Fe on In's site in InAlTe3 in Cc (in the growth that favours it most) was studied in r²SCAN+rVV10 with HSE06 band edges, where its E$_{form}$ (E$_{F}$ at midgap) equals 0.42 eV.
A tellurium-on-bismuth substitution (Te$_{Bi}$) in intermetallic Y$_{3}$Au$_{3}$Bi$_{4}$ in I-43d (in the growth that favours it most) was studied in r²SCAN+rVV10 with HSE06 band edges, where its E$_{form}$ (E$_{F}$ at midgap) equals 0.73 eV.
Within r²SCAN with HSE06 band edges, a nitrogen-on-oxygen substitution (N$_{O}$) in K$_{3}$VO$_{3}$S in P2$_{1}$/m (site 2e at 0.69 0.25 0.52, in the growth that favours it most) (remark: further charges may be stable) is found to have an E$_{form}$ (E$_{F}$ at midgap) of 2.16 eV.
An interstitial hydrogen atom (H$_{i}$) in AgMoO$_{2}$(PO$_{4}$) in P2$_{1}$/c (in the growth that favours it most) was studied in r²SCAN with HSE06 band edges (remark: further charges may be stable), where its E$_{form}$ (E$_{F}$ at midgap) equals 0.12 eV.